Simulation summary

Within MACE-MPA-0 (machine-learned potential), the Ag-Cu compound Ag<sub>5</sub>Cu<sub>2</sub> in I4/mmm, No. 139 is found to have a unit cell volume (Z = 2) of 228.5 Å³ and a volume per atom of 16.32 Å³.
Within rVV10, Br<sub>6</sub>Ge<sub>2</sub>Sr in C2/m, No. 12 is found to have a unit cell volume of 580.4 Å³ and a number of formula units Z of 2.
alluaudite-type CdIn<sub>2</sub>NaO<sub>12</sub>P<sub>3</sub> was studied in DFT-r2SCAN, where its unit cell volume equals 974.3 Å³ and its number of atoms in the cell equals 76.
Within PET-OMAD-S (machine-learned potential), MoSSe in Pnma, No. 62 is found to have a unit cell volume of 202.4 Å³, a number of formula units Z of 4 and a volume per atom of 16.86 Å³.